With r2SCAN+DMFT at 600 K with a fixed double counting, we obtain for B2 CoGa (Pm-3m) (double counting: fixed, kelvin: 600) a minimum of the magnetic-ion character at the VBM and at the CBM (DMFT, 0 if gapless or if the gap is set by a wide band) of 0.00 %.
Calculations on VFeNiPt (I-4m2) with r2SCAN meta-GGA yield an E_form of -0.32 eV atom⁻¹.
Calculations on Rb3NaTiO4 (P21/c) with r2SCAN meta-GGA yield a conduction-band density-of-states effective mass of 0.57 mₑ, a CB effective density of states at 300 K of 1.1e+19 cm^-3, an energy distance from the lowest conduction band to the next of 0.80 eV, an effective mass (holes) of 27 mₑ, a valence-band density-of-states effective mass of 23 mₑ and an effective density of states in the valence band at 300 K of 2.7e+21 cm^-3.
Calculations on Ti2NbPt9 (P4/mmm) with r2SCAN meta-GGA yield a density of electronic states at εF of 0.66 per eV per atom.
With r2SCAN meta-GGA, we obtain for BaSrMg2 (P4/mmm) a R(450 nm) of 53 %, a R(550 nm) of 55 %, a R(633 nm) of 49 % and a R(650 nm) of 49 %.
With r2SCAN meta-GGA, we obtain for AgCo2Te4 (Fd-3m) a Vzz(Ag) of 0.00 ×10²¹ V/m², a Vzz(Co) of -0.70 ×10²¹ V/m², a quadrupole asymmetry parameter for cobalt of 0.00, a magnitude of CQ(Co) of 7.13 MHz, a highest zero-field quadrupole resonance frequency of the Co nuclei of 1.53 MHz and a Vzz(Te) of 5.28 ×10²¹ V/m².
Calculations on La4Al2O9 (P21/c) with r2SCAN meta-GGA yield an average QTAIM atomic volume of La of 19.1 Å3, an average QTAIM atomic volume of Al of 3.6 Å3 and an average QTAIM atomic volume of O of 16.9 Å3.
With r2SCAN+rVV10, we obtain for CsMnZrSe3 (Cmcm) a nearest-neighbour bond length d(Mn–Se) of 2.46 Å, a nearest-neighbour bond length d(Zr–Se) of 2.75 Å and a nearest-neighbour bond length d(Cs–Se) of 3.57 Å.